Simulation summary

Task: estimate the r²SCAN result for the barium neodymium manganese sulfide BaNd2MnS5 [I4/mcm].
Answer: site-averaged Mn spin moment (incl. induced contributions) 4.96 μB

Task: estimate the r²SCAN result for K4OsO4 [C2/m].
Answer: site-averaged Os spin moment (incl. induced contributions) 2 μB

Q: What does r²SCAN give for the vanadium rhodium phosphide VRhP [P-62m]?
A: The site-averaged V spin moment (incl. induced contributions) is 1.75 μB.

Q: What does r2SCAN+rVV10 give for the gold iridium fluoride AuIrF6 [P-1]?
A: The site-averaged Au spin moment (incl. induced contributions) is 1 μB and the site-averaged Ir spin moment (incl. induced contributions) is 1 μB.

Task: estimate the r²SCAN result for the manganese rhodium sulfide MnRh3S4 [P-43m] (remark: With all its spins parallel, the crystal lies 6.3 meV per spin above this order in r2SCAN, which is far less than in the model. So its spins don't follow the model, and none of these values can be relied on).
Answer: site-averaged Mn spin moment (incl. induced contributions) 1.49 μB

Task: estimate the r2SCAN+U result for trirutile NiO6Sb2.
Answer: site-averaged Ni spin moment (incl. induced contributions) 2 μB

Q: What does r2SCAN+U give for Cr2F6OV2 [Fd-3m]?
A: The site-averaged Cr spin moment (incl. induced contributions) is 4 μB and the site-averaged V spin moment (incl. induced contributions) is 3 μB.

Q: What does r²SCAN give for Ag2RhF6 [P42/mnm]?
A: The site-averaged Rh spin moment (incl. induced contributions) is 1 μB.